YTi2Fe9 in R-3m by r2SCAN → magnetization 1.23 T, electron spin polarisation at εF -32 %
rock-salt SrSe in Fm-3m, geometry from r2SCAN plus rVV10 nonlocal correlation by QSGW → calculated energy gap 4.61 eV [experimental value: band gap = 3.81 eV (NaCl type, single crystal, 2 K, indirect, X conduction band to Γ valence band)]
orthorhombic SnSe in Pnma by HSE06 + SOC → Seebeck tensor component Saa at 600 K without doping -539 μV K⁻¹, Seebeck tensor component Saa at 900 K without doping -556 μV K⁻¹, thermopower S (undoped, b direction, 600 K) -140 μV K⁻¹, thermopower S (undoped, b direction, 900 K) -40 μV K⁻¹, c-axis Seebeck coefficient αc (undoped, T = 600 K) -239 μV K⁻¹, c-axis Seebeck coefficient αc (undoped, T = 900 K) -231 μV K⁻¹
orthorhombic LaGaO3, p-type carriers by HSE06 + SOC → Seebeck coefficient α for a doping density of 1e+18/cm³ at 600 K 843 μV K⁻¹, Seebeck coefficient α for a doping density of 1e+19/cm³ at 600 K 645 μV K⁻¹, Seebeck coefficient α for a doping density of 1e+20/cm³ at 600 K 446 μV K⁻¹, Seebeck coefficient α for a doping density of 1e+21/cm³ at 600 K 249 μV K⁻¹
ordered Nb3Ga0.5Al0.5 in P-6m2 by r2SCAN → density 7.801 g/cc, mean NN distance 2.890 Å, lattice constant a 5.817 Å, lattice constant c 4.752 Å, average of the 12 shortest interatomic distances from the Nb site 2.908 Å
La6SnBi2Te3 in C2/m by r²SCAN+rVV10 → principal EFG component Vzz at the Sn site 1.56 ×10²¹ V/m², Sn quadrupolar asymmetry parameter ηQ 0.46, principal EFG component Vzz at the Bi site 4.31 ×10²¹ V/m², Bi quadrupolar asymmetry parameter ηQ 0.27, Bi NQCC (absolute value) 44.0 MHz, highest ν_NQR(Bi) 7.29 MHz
GaCrGeO6 in P42nm by r²SCAN+U (remark: may be too low, without LO-TO splitting) → phonon cut-off frequency ν_max 797 cm-1
ordered Ti2Se2.5S0.5 in C2/m by r2SCAN → principal EFG component Vzz at the S site -1.02 ×10²¹ V/m², S quadrupolar asymmetry parameter ηQ 0.25, S NQCC (absolute value) 1.70 MHz, highest ν_NQR(S) 0.861 MHz
BSiPN4 in R3 by r2SCAN → directional harmonic mean hole mass ⟨1/mh*⟩⁻¹ 1.162 m_0
Hf(10-11) in P6/mmm, top layer Hf, then Hf and Hf by r2SCAN → work function Φ 3.95 eV [experimental value: Hf (P63/mmc): work function = 3.6 eV (Richardson value, thermionic emission)]
Fe5GaGe2 in I4/mmm by r2SCAN (remark: metallic, and in good metals electrons carry most of the heat) → bulk-to-shear modulus ratio 2.26, longitudinal speed of sound 5.17 km/s, shear sound velocity 2.73 km/s, average sound velocity 3.05 km/s, θD 387 K, κ_min 1.1 W/m·K
Ca2TiO4 in Fd-3m, temperature: 300 by r2SCAN → max. principal κL (300 K, BTE, r2SCAN) 13.12 W/m·K, mean κ_lat at 300 K with no phonon–isotope scattering (r2SCAN phonon BTE) 13.27 W/m·K, four-phonon contribution to the total scattering rate of heat-carrying phonons at 300 K (BTE, r2SCAN) 4.2 %, r2SCAN BTE mean free path Λ50 at 50% thermal conductivity accumulation at 300 K 57.2 nm, r2SCAN phonon thermal conductivity in the a direction at 300 K from Boltzmann transport theory 13.12 W/m·K, κph(300 K) parallel to b from the Peierls–Boltzmann equation at the r²SCAN level 13.12 W/m·K
YCo3B2 in P6/mmm by vdW-DF2 → spin magnetic moment μS on the cobalt atom 0.00 μB
Ba5AgZn2 in I4/mcm by r2SCAN → volume per atom 40.8 Å3/atom
ScIrPtGa in Pmmm by r2SCAN → single-crystal elastic constant C44 138 GPa, single-crystal elastic constant C55 60.6 GPa, single-crystal elastic constant C66 59.3 GPa
Sr2SbAs3O12 in C2/m by HSE06 → calculated energy gap 5.29 eV
a-Hf0.7Ge0.3O2/4H-SiC stack by r²SCAN with hybrid band edges (remark: a learned potential made the glass; this method failed a lab check: barrier for electrons) → conduction-band offset (insulator minus the semiconductor) 0.836 eV
ScMg2HfPd4 in R-3m by r2SCAN → bulk resistivity times mean free path along the axis where the product is largest 9.26 ×10⁻¹⁶ Ω m²
Sr6La2Al5Ta3O24 in R-3m by r2SCAN (remark: has imaginary modes) → softest phonon mode frequency (negative if unstable) -83 cm-1, phonon cut-off frequency ν_max 879 cm-1
Zr3Cu4Ga4 in Immm by r2SCAN → imaginary part of the interband dielectric function at 0.5 eV 41, imaginary part of the interband dielectric function at 0.75 eV 45, imaginary part of the interband dielectric function at 1 eV 39, imaginary part of the interband dielectric function at 1.25 eV 31, imaginary part of the interband dielectric function at 1.5 eV 22, imaginary part of the interband dielectric function at 2 eV 20
Sr3Ag2Mg2P4 in P-3m1, +2% biaxial strain parallel to (10-10) by HSE06 → volume per atom 24.1 Å3/atom
V5CoPt4 in P4/mmm by r2SCAN → single-crystal elastic constant C11 426 GPa, single-crystal elastic constant C12 32.9 GPa, single-crystal elastic constant C13 151 GPa, single-crystal elastic constant C33 379 GPa, single-crystal elastic constant C44 148 GPa, single-crystal elastic constant C66 61.5 GPa
Ti3S2Te4 in P3m1, external pressure of 4 GPa by r²SCAN+rVV10 → volume per atom 22.6 Å3/atom
ordered AlP0.5As0.5 in P-4m2, external pressure of 2 GPa by MS1 → volume per atom 21.4 Å3/atom
P42/mnm V8N(100) on a P42/mnm RuO2(110) substrate by r²SCAN+rVV10 → interface separation energy 5.63 J m-2, shortest interatomic distance across the interface 1.84 Å, junction contact potential -0.69 eV
PbGe3 in R3m by LDA → lowest zone-center optical phonon frequency (negative if imaginary) 30.55 cm-1
MgSiB in R3m by r2SCAN → wavelength of the reflectance dip 650 nm, reflectance R(λ_dip) 29 %
MgCoSb in F-43m by r2SCAN → lowest zone-center optical phonon frequency (negative if imaginary) 188.2 cm-1
orthorhombic LaLuO3 by r2SCAN → E_f -3.78 eV/atom
CoNi7 in Fm-3m by PBEsol → 300 K current-weighted mean free path of conduction electrons 68 nm, transport spin polarization P (majority minus minority) 88 %
C30H26Co3O16 in P-1 by r²SCAN+rVV10 → volume per atom 10.0 Å3/atom
Sc4Au5Zn in P4/mmm by r2SCAN → volume-normalized absorption cross section of a small nanosphere in water (400–700 nm) 24 μm²/μm³, volume-normalized absorption cross section of a small nanosphere in water (700–1350 nm) 7.6 μm²/μm³